r2SCAN predicts that AgPd₂Sc (#123) has a reflectivity (450 nm) of 62 %, a reflectivity (550 nm) of 60 %, a reflectivity (633 nm) of 58 % and a reflectivity (650 nm) of 58 %.
r2SCAN gives MgZnAl4 (Cmc21) a reflectivity (450 nm) of 88 %, a reflectivity (550 nm) of 86 %, a reflectivity (633 nm) of 84 % and a reflectivity (650 nm) of 84 %.
r2SCAN gives InSc₄C₂As (#187) a reflectivity (450 nm) of 42 %, a reflectivity (550 nm) of 49 %, a reflectivity (633 nm) of 53 % and a reflectivity (650 nm) of 53 %.
r2SCAN predicts that AlRu₅Ta₄ (#123) has a reflectivity (450 nm) of 54 %, a reflectivity (550 nm) of 51 %, a reflectivity (633 nm) of 49 % and a reflectivity (650 nm) of 49 %.
r2SCAN gives InTiZr₂C (#123) a reflectivity (450 nm) of 54 %, a reflectivity (550 nm) of 50 %, a reflectivity (633 nm) of 47 % and a reflectivity (650 nm) of 46 %.
r2SCAN gives Pt₃Ca₂As (#166) a reflectivity (450 nm) of 59 %, a reflectivity (550 nm) of 63 %, a reflectivity (633 nm) of 64 % and a reflectivity (650 nm) of 64 %.
r2SCAN+rVV10 predicts that SnAu₂Te₃ (#44) has a reflectivity (450 nm) of 36 %, a reflectivity (550 nm) of 34 %, a reflectivity (633 nm) of 34 % and a reflectivity (650 nm) of 34 %.
r2SCAN predicts that ZnPd₂ (#10) has a reflectivity (450 nm) of 56 %, a reflectivity (550 nm) of 61 %, a reflectivity (633 nm) of 64 % and a reflectivity (650 nm) of 65 %.
r2SCAN+rVV10 gives Ag₂BaKTe₄ (#107) a reflectivity (450 nm) of 19 %, a reflectivity (550 nm) of 13 %, a reflectivity (633 nm) of 45 % and a reflectivity (650 nm) of 52 %.
r2SCAN gives Al₂Hf₂Sc (#127) a reflectivity (450 nm) of 40 %, a reflectivity (550 nm) of 43 %, a reflectivity (633 nm) of 49 % and a reflectivity (650 nm) of 49 %.
r2SCAN predicts that Zn₄Au₃La₂Ge (#115) has a reflectivity (450 nm) of 55 %, a reflectivity (550 nm) of 60 %, a reflectivity (633 nm) of 62 % and a reflectivity (650 nm) of 64 %.
r2SCAN predicts that ZnPtZrMg (#216) has a reflectivity (450 nm) of 43 %, a reflectivity (550 nm) of 51 %, a reflectivity (633 nm) of 49 % and a reflectivity (650 nm) of 50 %.
r2SCAN predicts that ZnRh₅Y₂Ge₂ (#127) has a reflectivity (450 nm) of 43 %, a reflectivity (550 nm) of 56 %, a reflectivity (633 nm) of 60 % and a reflectivity (650 nm) of 59 %.
r2SCAN gives Ag₄TeS (#15) a reflectivity (450 nm) of 30 %, a reflectivity (550 nm) of 33 %, a reflectivity (633 nm) of 34 % and a reflectivity (650 nm) of 34 %.
r2SCAN predicts that InZnPdNi (#216) has a reflectivity (450 nm) of 45 %, a reflectivity (550 nm) of 49 %, a reflectivity (633 nm) of 43 % and a reflectivity (650 nm) of 46 %.
r2SCAN gives AlNiPt₂ (#65) a reflectivity (450 nm) of 53 %, a reflectivity (550 nm) of 58 %, a reflectivity (633 nm) of 59 % and a reflectivity (650 nm) of 59 %.
r2SCAN predicts that ZnAgCa (#12) has a reflectivity (450 nm) of 72 %, a reflectivity (550 nm) of 73 %, a reflectivity (633 nm) of 70 % and a reflectivity (650 nm) of 69 %.
r2SCAN predicts that SmZnTl (P63/mmc) has a reflectivity (450 nm) of 47 %, a reflectivity (550 nm) of 46 %, a reflectivity (633 nm) of 51 % and a reflectivity (650 nm) of 52 %.
r2SCAN+rVV10 gives Ni₂Ba₂Si (#166) a reflectivity (450 nm) of 46 %, a reflectivity (550 nm) of 45 %, a reflectivity (633 nm) of 48 % and a reflectivity (650 nm) of 48 %.
r2SCAN gives Pt₂PdY (#123) a reflectivity (450 nm) of 56 %, a reflectivity (550 nm) of 56 %, a reflectivity (633 nm) of 52 % and a reflectivity (650 nm) of 50 %.
r2SCAN gives RhFe₂V (#123) a reflectivity (450 nm) of 64 %, a reflectivity (550 nm) of 66 %, a reflectivity (633 nm) of 64 % and a reflectivity (650 nm) of 63 %.
r2SCAN gives BiSnIn₄ (#59) a reflectivity (450 nm) of 83 %, a reflectivity (550 nm) of 82 %, a reflectivity (633 nm) of 84 % and a reflectivity (650 nm) of 84 %.
r2SCAN+rVV10 predicts that BiBa₂S₃ (#71) has a reflectivity (450 nm) of 22 %, a reflectivity (550 nm) of 29 %, a reflectivity (633 nm) of 27 % and a reflectivity (650 nm) of 27 %.
r2SCAN predicts that Sn₄Cu₂Ba₃ (#12) has a reflectivity (450 nm) of 39 %, a reflectivity (550 nm) of 35 %, a reflectivity (633 nm) of 44 % and a reflectivity (650 nm) of 45 %.
r2SCAN gives Sn₃Mg₄Ba₂Sb (#115) a reflectivity (450 nm) of 55 %, a reflectivity (550 nm) of 50 %, a reflectivity (633 nm) of 43 % and a reflectivity (650 nm) of 42 %.
r2SCAN gives AlCu₄ (#87) a reflectivity (450 nm) of 42 %, a reflectivity (550 nm) of 70 %, a reflectivity (633 nm) of 92 % and a reflectivity (650 nm) of 92 %.
r2SCAN predicts that ZnCuNi₂ (#139) has a reflectivity (450 nm) of 52 %, a reflectivity (550 nm) of 58 %, a reflectivity (633 nm) of 60 % and a reflectivity (650 nm) of 61 %.
r2SCAN+rVV10 gives RbSnGeTe3 (Cmcm) a reflectivity (450 nm) of 37 %, a reflectivity (550 nm) of 34 %, a reflectivity (633 nm) of 35 % and a reflectivity (650 nm) of 35 %.
r2SCAN predicts that MoW₆Nb (#65) has a reflectivity (450 nm) of 53 %, a reflectivity (550 nm) of 56 %, a reflectivity (633 nm) of 59 % and a reflectivity (650 nm) of 59 %.
r2SCAN predicts that HfNbGaC (P-3m1) has a reflectivity (450 nm) of 51 %, a reflectivity (550 nm) of 49 %, a reflectivity (633 nm) of 50 % and a reflectivity (650 nm) of 50 %.
r2SCAN gives Al₂AuPdLa (#129) a reflectivity (450 nm) of 56 %, a reflectivity (550 nm) of 56 %, a reflectivity (633 nm) of 59 % and a reflectivity (650 nm) of 59 %.
r2SCAN gives In₃PdLa₂CaGe₂ (#38) a reflectivity (450 nm) of 50 %, a reflectivity (550 nm) of 55 %, a reflectivity (633 nm) of 55 % and a reflectivity (650 nm) of 56 %.